[DFT (r2SCAN)] CsBaZnF6 (space group Imma): nearest neighbours (Zn–F) = 1.87 Å, nearest neighbours (Ba–F) = 2.50 Å, nearest neighbours (Cs–F) = 2.83 Å
[hybrid DFT (HSE06)] Ca2LaIn9 (space group P4/mmm): density of states within about 0.4 eV of the Fermi level = 0.423 states/eV per atom
[r²SCAN with spin–orbit coupling] TaCrAl (space group Imma): magnetic anisotropy constant = 5.54 MJ/m³, magnetic anisotropy energy = 1.6 meV per magnetic atom
[DFT (r2SCAN)] Na3MnNp2N6 (space group C2/m): hole mass (at 2° from [101]) = 5.8 m_e, hole mass (along [10−1]) = 9.4 m_e